[HSE06 hybrid DFT] rock-salt InN in Fm-3m: unit-cell volume (8 atoms) = 99.76 Å³
[r2SCAN meta-GGA] AgAu₃Hg₄Se₄ in P1̄ (remark: doubtful: it relaxed to a cell whose proportions differ from the given one's by over 8%): volume of the unit cell (12 atoms) = 324.6 Å³, volume per atom = 27.05 Å³
[DFT-LDA] fluorite-type CoSi₂ in Fm3̄m: conventional cell volume = 147.7 Å³, number of atoms in the cell = 12
[r2SCAN meta-GGA] CoRhGe₂ in C2/m: cell volume (Z = 4) = 228.8 Å³
[PBE+D3(BJ)] InLi₇O₄ in Pmmm: unit cell volume (12 atoms) = 131.7 Å³
[r²SCAN+rVV10] tetragonal AgGaS₂: unit cell volume = 339.7 Å³, number of atoms in the cell = 16
[MACE-MPA-0 (machine-learned potential)] Ti₃Ru₄Pt in Pmmm: unit cell volume (Z = 1) = 117.1 Å³
[HSE06+D3] CS₂ in Cmce: unit-cell volume = 354.2 Å³, number of atoms in the cell = 12, volume per atom = 29.52 Å³